crystal  space group  case  functional  remark  result
C4H10BrNO  P21/c, No. 14  -  r2SCAN+rVV10  -  first-neighbor distance r(H–N) 1.04 angstrom; first-neighbor distance r(C–H) 1.09 angstrom; first-neighbor distance r(C–O) 1.42 angstrom; first-neighbor distance r(H–Br) 2.26 angstrom
CoNi2Cu  R-3m, No. 166  -  DFT-HSE06  -  calculated bandgap 0.00 eV
La2Pt5B  I4mm, No. 107  -  DFT-r2SCAN  -  electric field gradient V_zz at La 19.1 ×10²¹ V/m²; La quadrupolar asymmetry parameter η_Q 0.25; magnitude of C_Q(La) 95.1 MHz; highest pure quadrupole resonance frequency of lanthanum 20.2 MHz; B quadrupolar asymmetry parameter η_Q 0.00
La2MgVO6  P21/c, No. 14  -  r2SCAN+U  -  hydrostatic pressure coefficient of the energy gap -10.8 meV/GPa; calculated hydrostatic deformation potential of the gap (dE_g/dlnV) 1.67 eV; calculated volume deformation potential of the minimum direct band gap 1.69 eV; volume scaling exponent of the magnetic moment 0.41; inverse volume compressibility 155 GPa
sodalite-type Cd4Al6O12Te  -  at a temperature of 600 K  DFT-r2SCAN  -  phonon frequency below which 50% of the heat is carried for a grain size of 100 nm 50 cm^-1; phonon frequency below which 90% of the heat is carried for a grain size of 100 nm 350 cm^-1
Cs2AgHCl6  P42/mnm  -  r2SCAN+rVV10  -  E_f -1.32 eV atom⁻¹
Ba2ZnGa4Al3  P-4m2, No. 115  -  DFT-r2SCAN  -  superconducting pairing gap 0.023 meV; London length λ_L 60 nm; coherence length 4700 nm; phonon-enhanced Sommerfeld coefficient 8.8 mJ/(K² mol of formula units); total density of states at E_F (spin up + spin down) 0.27 per eV per atom; free-carrier plasma frequency 3.9 eV
HfMoN2  P312  -  PET-OMat-S (machine-learned potential)  -  lowest optical-branch frequency at the BZ center (negative for an imaginary mode) 94.35 cm^-1
BaCr3O4  Cmmm  -  PBEsol+DMFT  not the ground state  calculated bandgap 2.26 eV
ScMoSbO6  P21, No. 4  -  r2SCAN+rVV10  the magnetic order is undecided  net magnetization 0.00 μ_B/atom
Na3Ni2RuO6  C2/m, No. 12  -  DFT-HSE06  -  maximum absolute site-projected moment within Ru spheres 1.73 μ_B; maximum absolute site-projected moment within Ni spheres 1.68 μ_B
Ti2IrIn  P4/mmm, No. 123  -  DFT-r2SCAN  -  elastic stiffness C11 303 GPa; elastic stiffness C12 72.4 GPa; elastic stiffness C13 78.2 GPa; elastic stiffness C33 222 GPa; elastic stiffness C44 81.9 GPa; elastic stiffness C66 63.4 GPa
TaNbSSe3  P3m1, No. 156  -  rVV10  -  E_f -0.86 eV atom⁻¹
orthorhombic LaGaO3(101) slab  -  -  DFT-r2SCAN  perhaps lowered by a distortion  surface energy per unit area 1.41 J/m2
CaMn2(P2O7)2  P1, No. 1  -  r2SCAN+U  -  electron density-of-states effective mass 3.8 mₑ; CB effective density of states at room temperature 1.8e+20 cm^-3; energy of the next same-spin conduction band above the lowest conduction band 0.27 eV; opposite-spin CB edge relative to the overall CB minimum 2.33 eV; hole eff. mass 5.0 mₑ; valence band DOS mass 3.6 mₑ
Sc4PTe3  Cmmm, No. 65  -  DFT-r2SCAN  -  calculated E_gap with SO coupling 0.00 eV